Calculated properties

[DFT (r2SCAN)] Pd8Sn2Sb (Immm): E_above_hull = 39 meV atom⁻¹, cohesive energy = 4.26 eV atom⁻¹, density of states at the Fermi level = 0.39 per eV per atom, unenhanced Sommerfeld coefficient γ = 10.0 mJ/(mol K²), ρ_calc = 10.84 g/cm³, SOC-corrected formation energy = -0.443 eV atom⁻¹
[DFT (r2SCAN)] TbGa3 (P63/mmc): E_above_hull = 0.0 meV atom⁻¹, density of states at the Fermi level = 0.25 per eV per atom, unenhanced Sommerfeld coefficient γ = 2.32 mJ/(mol K²), ρ_calc = 7.98 g/cm³
[DFT (r2SCAN)] orthorhombic CaPt₂Ga₅ (Immm, orthorhombic): E_above_hull = 48 meV atom⁻¹, cohesive energy = 4.12 eV atom⁻¹, density of states at the Fermi level = 0.25 per eV per atom, unenhanced Sommerfeld coefficient γ = 4.72 mJ/(mol K²), ρ_calc = 8.90 g/cm³, SOC-corrected formation energy = -0.652 eV atom⁻¹
[DFT (r2SCAN)] orthorhombic La₃Ru₂Ge₇ (Cmmm, orthorhombic): E_above_hull = 59 meV atom⁻¹, cohesive energy = 4.96 eV atom⁻¹, density of states at the Fermi level = 0.41 per eV per atom, unenhanced Sommerfeld coefficient γ = 11.8 mJ/(mol K²), ρ_calc = 7.34 g/cm³
[DFT (r2SCAN)] orthorhombic CaYSi₂ (Cmcm, orthorhombic): E_above_hull = 35 meV atom⁻¹, cohesive energy = 4.60 eV atom⁻¹, density of states at the Fermi level = 0.22 per eV per atom, unenhanced Sommerfeld coefficient γ = 2.04 mJ/(mol K²), ρ_calc = 3.33 g/cm³
[r2SCAN+rVV10] EuHfSb2 (R-3m): E_above_hull = 0.0 meV atom⁻¹, cohesive energy = 4.64 eV atom⁻¹, density of states at the Fermi level = 0.36 per eV per atom, unenhanced Sommerfeld coefficient γ = 3.40 mJ/(mol K²), ρ_calc = 8.42 g/cm³, SOC-corrected formation energy = -0.975 eV atom⁻¹
[r2SCAN+rVV10] Ba2RuIrGe2 (P-4m2): E_above_hull = 2 meV atom⁻¹, cohesive energy = 5.07 eV atom⁻¹, density of states at the Fermi level = 0.54 per eV per atom, unenhanced Sommerfeld coefficient γ = 7.62 mJ/(mol K²), ρ_calc = 7.69 g/cm³, SOC-corrected formation energy = -0.581 eV atom⁻¹
[DFT (r2SCAN)] monoclinic Hf₂TiNi₃PdAs₄ (Pm, monoclinic): E_above_hull = 33 meV atom⁻¹, cohesive energy = 5.04 eV atom⁻¹, density of states at the Fermi level = 0.17 per eV per atom, unenhanced Sommerfeld coefficient γ = 4.4 mJ/(mol K²), ρ_calc = 9.38 g/cm³, SOC-corrected formation energy = -0.768 eV atom⁻¹